Computed values

Within r2SCAN, MnZrTiSe$_{4}$ (Cm, no. 8) is found to have a Mn 3d orbital occupancy per atom of 5.4, an occupied Mn 3d band centre relative to E$_{F}$ of -3.60 eV, a Zr 4d orbital occupancy per atom of 2.8, a Ti 3d orbital occupancy per atom of 2.8, an occupied Ti 3d band centre relative to E$_{F}$ of -2.12 eV and a Se 4p orbital occupancy per atom of 4.7.

LaZrSn (P4/nmm, no. 129) was studied in r2SCAN, where its average volume per atom equals 29 Å^3/atom.